At the r2SCAN meta-GGA level, CuZn2GeSe4 (I-42m) shows a Ge 4p orbital occupancy per atom of 2.0, a Se 4p orbital occupancy per atom of 4.8 and an E_F-referenced center of mass of the occupied Se 4p partial DOS of -4.01 eV. According to r2SCAN meta-GGA, VMoIrSi (F-43m) has a V 3d orbital occupancy per atom of 3.7, an E_F-referenced center of mass of the occupied V 3d partial DOS of -2.76 eV, a Mo 4d orbital occupancy per atom of 5.7, an E_F-referenced center of mass of the occupied Mo 4d partial DOS of -2.50 eV, an Ir 5d orbital occupancy per atom of 8.0 and an E_F-referenced center of mass of the occupied Ir 5d partial DOS of -4.12 eV. At the r2SCAN+rVV10 level, NbBr3F6 (P-1) shows a Nb 4d orbital occupancy per atom of 2.2, an occupied Nb 4d band centre relative to the VBM of -5.18 eV, a Br 4p orbital occupancy per atom of 4.6, an occupied Br 4p band centre relative to the VBM of -2.39 eV, a F 2p orbital occupancy per atom of 5.5 and an occupied F 2p band centre relative to the VBM of -3.66 eV. At the r2SCAN meta-GGA level, Sr2Mg6Ag3 (P-62m) shows an Ag 4d orbital occupancy per atom of 9.9 and an E_F-referenced center of mass of the occupied Ag 4d partial DOS of -5.19 eV. According to r2SCAN meta-GGA, Pt6AgSb (Fm-3m) has a Pt 5d orbital occupancy per atom of 9.0, an E_F-referenced center of mass of the occupied Pt 5d partial DOS of -3.21 eV, an Ag 4d orbital occupancy per atom of 9.8, an E_F-referenced center of mass of the occupied Ag 4d partial DOS of -4.17 eV, a Sb 5s orbital occupancy per atom of 1.7 and an E_F-referenced center of mass of the occupied Sb 5s partial DOS of -10.26 eV. At the r2SCAN meta-GGA level, MoPt2Ge3 (Pmc21) shows a Ge 4p orbital occupancy per atom of 2.7 and an E_F-referenced center of mass of the occupied Ge 4p partial DOS of -4.35 eV. At the r2SCAN meta-GGA level, Sr3Ca2Ag (P-1) shows an Ag 4d orbital occupancy per atom of 9.9 and an E_F-referenced center of mass of the occupied Ag 4d partial DOS of -4.96 eV. According to r2SCAN meta-GGA, LaPd2Ag3 (P6/mmm) has an Ag 4d orbital occupancy per atom of 9.8 and an E_F-referenced center of mass of the occupied Ag 4d partial DOS of -5.00 eV.